Calculated properties

Crystal  observed  Method  Remark  Conduction-band offset (film minus the substrate) [eV]
film of cubic AlP(110) on tetragonal CuGaS2(110)  -  r2SCAN+rVV10  this method missed its lab check  0.12
R-3m Bi2Te2Se(0001) on Pnma Sb2S3(100)  -  r2SCAN+rVV10 with HSE06 band edges  -  -1.25
film of cubic AlAs(110) on cubic InP(110)  -  r2SCAN+rVV10 with HSE06 band edges  this method missed its lab check  0.39
film of monoclinic Ga2O3(100) on cubic GaAs(110)  the interface of Ga2O3 with GaAs: conduction band offset 0.9 eV (in size)  r2SCAN+rVV10  this method missed its lab check  0.27
film of rhombohedral Sb2TeSe2(0001) on zinc-blende ZnTe(110)  -  r2SCAN+rVV10 with HSE06 band edges  -  -1.10
Pnma BaCu2Se2(101) on P-3m1 Ge2Sb2Te5(0001)  -  r2SCAN+rVV10 with HSE06 band edges  -  1.27
I-42d CuGaS2(110) on F-43m GaP(110)  -  r2SCAN+rVV10 with dielectric-dependent hybrid r2SCAN band edges  this method missed its lab check  -0.10
F-43m ZnSe(100) on F-43m GaP(100), fit 2  -  HSE06  this method missed its lab check  0.01